K2LiGeBr5 [No. 36]
functional: r2SCAN+rVV10
occupation n_3p per K atom: 6.0
occupied K 3p band center relative to the valence band maximum: -12.46 eV
occupation n_4s per Ge atom: 2.0
occupied Ge 4s band center relative to the valence band maximum: -6.06 eV
occupation n_4p per Ge atom: 1.6
occupation n_4p per Br atom: 5.6

Ba4AsPI2 [No. 10]
functional: r2SCAN+rVV10
occupation n_3p per P atom: 5.0
occupied P 3p band center relative to the valence band maximum: -0.37 eV
occupation n_5p per I atom: 5.7
occupied I 5p band center relative to the valence band maximum: -3.52 eV

MgPd6Pt5 [No. 65]
functional: r2SCAN meta-GGA
occupation n_4d per Pd atom: 9.3
occupied Pd 4d band centre relative to EF: -2.74 eV
occupation n_5d per Pt atom: 9.0
occupied Pt 5d band centre relative to EF: -2.98 eV

NaAg3F4 [No. 59]
functional: r2SCAN meta-GGA
occupation n_4d per Ag atom: 9.9
occupied Ag 4d band center relative to the valence band maximum: -1.60 eV
occupation n_2p per F atom: 5.7
occupied F 2p band center relative to the valence band maximum: -3.99 eV